Calculated properties

Rb8As2Te in Immm by r2SCAN+rVV10 -> hull distance 0.0 meV atom⁻¹, E_coh 2.02 eV per atom, calculated density 3.62 g/cm³, energy of formation including the spin-orbit interaction -0.631 eV per atom
AlB4O6N in F-43m by r2SCAN -> calculated E_g 7.82 eV
GaTeBr in Cmc2₁, No. 36 by r2SCAN+rVV10 -> stiffness coefficient c11 67.7 GPa, stiffness coefficient c12 5.1 GPa, stiffness coefficient c13 18.7 GPa, stiffness coefficient c22 23.7 GPa, stiffness coefficient c23 10.3 GPa, stiffness coefficient c33 47.0 GPa
HfMgCl₆ in P3̄1c, No. 163 by r2SCAN+rVV10 shifted to the HSE06 gap -> refractive index n (λ → ∞) 1.82, optical dielectric constant 3.30, n(589 nm) 1.85, zero-frequency electronic birefringence Δn(0) 0.020, birefringence (λ = 589 nm) 0.021, Abbe no. 33
Sn₂AlCa₂ in C2/m, No. 12 by r2SCAN -> compression modulus 44 GPa
Ti₂ZnCaO₆ in C2/c, No. 15 by r2SCAN -> absolute value of the nuclear quadrupole coupling constant of zinc 18.0 MHz, highest Zn NQR frequency 5.40 MHz, electric field gradient V_zz at Ti -2.53 ×10²¹ V/m², Ti-site field-gradient asymmetry parameter 0.24, absolute value of the nuclear quadrupole coupling constant of titanium 15.1 MHz, highest Ti NQR frequency 3.22 MHz
SnAg₂STe₂(100) slab in Cmc2₁, No. 36, 19.9 Å film by r2SCAN -> calculated E_g 0.46 eV
MoVSi₃Ge in Cm, No. 8, +1.5% biaxial strain in the (100) plane by r2SCAN+SOC -> density of states N(E) averaged over approximately E_F ± 0.2 eV 0.347 states/eV per atom, strain energy 7.560 meV atom⁻¹, avg. in-plane stress (+ = tension) 5.869 GPa
K₂SiO₂N₂H₄ in P2₁/c, No. 14, n-type carriers by HSE06+SOC -> S at carrier concentration 1e+18 cm⁻³ and T = 300 K -398 μV K⁻¹, S at carrier concentration 1e+19 cm⁻³ and T = 300 K -207 μV K⁻¹, S at carrier concentration 1e+20 cm⁻³ and T = 300 K -65 μV K⁻¹
Sc₂CaS₄ in Pnma, No. 62, scandium monovacancy (VSc), site 4c at 0.06 0.25 0.39 by HSE06 (remark: further charges may be stable) -> charge-state transition level (+1/-1) referenced to the VBM 0.69 eV, charge-state transition level (+1/-1) under the CBM 1.57 eV, charge-state transition level (-1/-3) referenced to the VBM 1.09 eV, charge-state transition level (-1/-3) under the CBM 1.18 eV
rutile GeO₂ in P4₂/mnm, No. 136, nitrogen–gallium defect pair (NO–GaGe) by r2SCAN -> lowest calculated energy vs. the NN pair (charge -2, separation 3.35 Å) -0.55 eV, lowest calculated energy vs. the NN pair (charge -2, separation 3.45 Å) -0.48 eV, lowest calculated energy vs. the NN pair (charge -2, separation 3.93 Å) -0.58 eV, lowest calculated energy vs. the NN pair (charge -2, separation 4.33 Å) -0.45 eV, lowest calculated energy vs. the NN pair (charge -2, separation 4.41 Å) -0.56 eV
Be₂Co₃B in Cmcm, No. 63 by r2SCAN -> calculated density 6.68 g/cm³, ΔE vs. competing phases 99 meV atom⁻¹, E_coh 4.82 eV per atom, DOS at the Fermi level 0.41 per eV per atom